DFT results

With hybrid DFT (HSE06), we obtain for Ca4Al6O12(O2) (#160) a net moment per formula unit of 0.00 μB.

Calculations on V2Mn3Al (#164) with DFT (r2SCAN) yield a magnetic moment of 4.09 μB per formula unit.

Calculations on LiPr2Se3H (#71) with v2-sregTM (remark: another spin order may be lower) yield a net magnetic moment per formula unit of 4.02 μB.

Calculations on ErNi2ScO5 (Pbam) with r²SCAN+U (remark: 4f moments left out; the magnetic order is undecided) yield a total magnetic moment per formula unit of 2.00 μB.